According to r²SCAN, NbFeGa (space group P-62m) has a maximum integrated spin magnetization within an atomic sphere of 2.23 μB. At the HSE06+D3(BJ) level, LaH2I (space group R-3m) shows a computed band-gap energy of 3.03 eV.